- Ni2CuSn in Ama2: PET-OMat-S (machine-learned potential) volume of the conventional unit cell 213.3 Å³, number of atoms in the cell 16, volume per atom 13.33 Å³
- InB7N8 in #35: rev-vdW-DF2 volume of the unit cell 312.7 Å³, number of formula units Z 2
- wurtzite-stannite Cu2MgSiSe4: PBEsol cell volume 345.2 Å³, number of formula units Z 2
- Ir2MnTa in #47: PBEsol (remark: not the ground state) unit cell volume (4 atoms) 56.62 Å³
- Zn6NbZr in #38: r2SCAN unit cell volume (48 atoms) 748.7 Å³
- zinc metagermanate in #167: LDA unit-cell volume (hexagonal axes) 314.3 Å³, number of formula units Z 6, volume per atom 10.48 Å³
- Sr2HgGe in I4/mmm: r2SCAN unit cell volume 237.4 Å³, number of formula units Z 2
- chalcopyrite ZnGeSb2 in I-42d: PBEsol unit cell volume (Z = 4) 449.2 Å³, volume per atom 28.08 Å³
- LuCaRbF6 in #174: WC unit-cell volume (Z = 1) 120.5 Å³, volume per atom 13.39 Å³
- KSmSe2 in R-3m: PBEsol cell volume (hexagonal axes) 355.3 Å³, number of atoms in the cell 12
- In2CTe in #160: MACE-MPA-0 (machine-learned potential) volume of the unit cell (hexagonal axes, Z = 3) 301.9 Å³, volume per atom 25.16 Å³
- CrNaCs2As2 in #72: r²SCAN+rVV10 unit cell volume 730.1 Å³, number of formula units Z 4
- Ba2SrI6 in P-62m: SevenNet-l3i5 (machine-learned potential) cell volume V (Z = 1) 375.3 Å³
- TlBaLaSc2Se2S4 in Cc: r2SCAN unit-cell volume 1134 Å³, number of atoms in the cell 44
- CaV4O9 in P4/n: r²SCAN+U+rVV10 unit cell volume 335.7 Å³, number of formula units Z 2
- Sn4SiGe3 in #6: PET-OMat-S (machine-learned potential) unit cell volume 235.9 Å³, number of formula units Z 1
- MoWS2Se2 in #187: GFN1-xTB (tight binding) (remark: doubtful: it relaxed to a cell whose proportions differ from the given one's by over 8%) volume of the conventional unit cell 109.3 Å³, number of atoms in the cell 6
- α-nickel monosulfide in #194: r2SCAN unit cell volume (Z = 2) 52.58 Å³
- Ni2Ag2AsP in #99: r2SCAN volume of the unit cell 90.05 Å³, number of formula units Z 1
- Ga2Ag2SeS3 in #5: MACE-MPA-0 (machine-learned potential) unit cell volume (16 atoms) 369.5 Å³
- Pt2La3CaSi2 in #6: PET-OMAD-S (machine-learned potential) volume of the unit cell 197.8 Å³, number of formula units Z 1
- PtFeTi2N in #65: r2SCAN unit-cell volume (10 atoms) 128.3 Å³
- Sn7Ge3PbSi in #156: r2SCAN cell volume V 374.3 Å³, number of formula units Z 1
- TiZrTe4 in #10: vdW-DF3-opt1 unit cell volume 166.2 Å³, number of formula units Z 1
- ordered Mg0.5Zn0.5Cl2 in #7: SevenNet-l3i5 (machine-learned potential) cell volume V (12 atoms) 377.5 Å³
- ReAlSi in P4/nmm: r2SCAN unit-cell volume 81.00 Å³, number of formula units Z 2
- PbCa2Ba in #63: MACE-MPA-0 (machine-learned potential) (remark: doubtful: it relaxed to a cell whose proportions differ from the given one's by over 8%) unit cell volume (16 atoms) 654.4 Å³
- Au4Ir2Zr3 in #12: r2SCAN cell volume 326.9 Å³, number of atoms in the cell 18, volume per atom 18.16 Å³
- Cd5ZnS2Se4 in P31m: r2SCAN volume of the unit cell (12 atoms) 319.7 Å³, volume per atom 26.64 Å³
- Al2Mg2Se5 in #164: r²SCAN+D3(BJ) cell volume V (Z = 1) 206.3 Å³, volume per atom 22.92 Å³
- HfZn2O4 in #55: r2SCAN volume of the conventional unit cell 163.9 Å³, number of atoms in the cell 14
- Cr2Y2S5 in #13: r²SCAN+rVV10 unit cell volume 710.3 Å³, number of atoms in the cell 36, volume per atom 19.73 Å³